DFT results

Q: What does N12 give for SrZnInAl2 (space group Imm2)?
A: The cell volume V is 217.2 Å³ and the number of atoms in the cell is 10.

Q: What does PBEsol give for Ni7Ag4 (space group C2/m)?
A: The unit cell volume (22 atoms) is 278.9 Å³ and the volume per atom is 12.68 Å³.

Q: What does r2SCAN give for VW2B4 (space group Immm)?
A: The cell volume V is 130.1 Å³ and the number of formula units Z is 2.

Q: What does PBEsol give for CuAl2-type Ta2Ni?
A: The volume of the unit cell is 182.6 Å³, the number of atoms in the cell is 12 and the volume per atom is 15.21 Å³.

Task: estimate the MACE-MPA-0 (machine-learned potential) result for Pb4SnSe4Te (space group Cm).
Answer: unit cell volume (Z = 2) 614.1 Å³

Q: What does non-SCC DFTB (tight binding) give for B1 SiC?
A: The unit-cell volume is 91.07 Å³ and the number of atoms in the cell is 8.

Q: What does Stillinger-Weber (force field) give for CdZn6Te7 (space group R3m)?
A: The unit cell volume (hexagonal axes, 42 atoms) is 1224 Å³.

Task: estimate the LAK result for La2PbTiO6 (space group R3).
Answer: conventional cell volume (hexagonal axes, 30 atoms) 479.3 Å³

Q: What does TM give for Hf2Sn (space group Fmmm)?
A: The volume of the conventional unit cell is 254.3 Å³, the number of formula units Z is 4 and the volume per atom is 21.19 Å³.

Q: What does r2SCAN give for cubic BN?
A: The cell volume V is 47.18 Å³, the number of atoms in the cell is 8 and the volume per atom is 5.897 Å³.

Q: What does r²SCAN+rVV10 give for C26H24Cl2CoN4O8 (space group P-1)?
A: The unit-cell volume (65 atoms) is 664.3 Å³.

Task: estimate the r²SCAN+rVV10 result for Cs2TaSeBr5 (space group I4mm).
Answer: unit cell volume 607.0 Å³ and number of formula units Z 2